First-principles data

In<sub>3</sub>AsP<sub>2</sub> (P4mm); GGA-PBE; unit cell volume (Z = 1): 137.3 Å³
La<sub>5</sub>BiSb<sub>4</sub> (Immm); r2SCAN+rVV10; unit cell volume: 702.4 Å³; number of formula units Z: 2
CdHgSe2 (P3m1); GGA-PBEsol; unit cell volume (4 atoms): 114.6 Å³
Sc<sub>5</sub>Ir<sub>4</sub>Ga (Pmma); r²SCAN; unit cell volume: 338.4 Å³; number of atoms in the cell: 20
LaNiSi<sub>2</sub> (R-3m); GGA-PBEsol; unit cell volume (hexagonal axes): 213.4 Å³; number of atoms in the cell: 12
Au<sub>2</sub>CuSn<sub>4</sub> (C2/m); PET-MAD-S 1.6 (machine-learned potential); unit cell volume: 318.0 Å³; number of atoms in the cell: 14; volume per atom: 22.71 Å³
CaLa2RhO6 (R-3); GGA-PBEsol; unit cell volume (hexagonal axes): 400.8 Å³; number of atoms in the cell: 30
Ti<sub>2</sub>B (R3m); MACE-MPA-0 (machine-learned potential); unit cell volume (hexagonal axes): 240.7 Å³; number of atoms in the cell: 18
PmSmO<sub>2</sub>Cl<sub>2</sub> (P4mm); r²SCAN; unit cell volume (6 atoms): 108.2 Å³; volume per atom: 18.03 Å³
TaNbMoRh (F-43m); MS2; unit cell volume (Z = 4): 257.1 Å³
rock-salt CsBr (Fm-3m); DFT-LDA; unit cell volume: 347.5 Å³; number of atoms in the cell: 8
Cs<sub>4</sub>BiTaBr<sub>12</sub> (P-3m1); PET-MAD-S 1.6+D3(BJ) (machine-learned potential); unit cell volume (Z = 1): 650.9 Å³
MgTi<sub>3</sub>N (Cmcm); r²SCAN; unit cell volume (20 atoms): 301.4 Å³
HfMoSi (P-62m); GGA-PBEsol; unit cell volume: 145.2 Å³; number of formula units Z: 3
LiY<sub>2</sub>MoO<sub>6</sub> (P2<sub>1</sub>/c); r2SCAN+U; unit cell volume (20 atoms): 230.6 Å³
La<sub>2</sub>Ir<sub>3</sub>CuZn<sub>4</sub> (P-4m2); r²SCAN; unit cell volume: 183.9 Å³; number of atoms in the cell: 10
CoRh7 (Fm-3m); HISS (remark: not the ground state); unit cell volume (32 atoms): 428.2 Å³
AlBAs<sub>2</sub> (R3m); PBE+D3(BJ); unit cell volume (hexagonal axes, Z = 3): 217.9 Å³
FeSnSb (Fmmm); r²SCAN; unit cell volume (Z = 8): 480.5 Å³; volume per atom: 20.02 Å³
Ta2TiWSi4 (Pmm2); HSE; unit cell volume (Z = 1): 121.7 Å³; volume per atom: 15.21 Å³
WPBr (P-6m2); rev-vdW-DF2; unit cell volume: 110.3 Å³; number of atoms in the cell: 6
B2 TiCu (Pm-3m); HSE; unit cell volume (2 atoms): 28.86 Å³
ScRh2Si2 (Fmmm); HSE; unit cell volume (Z = 4): 304.8 Å³
YNiO<sub>3</sub> (P6<sub>3</sub>cm); r2SCAN+U; unit cell volume (Z = 6): 364.5 Å³; volume per atom: 12.15 Å³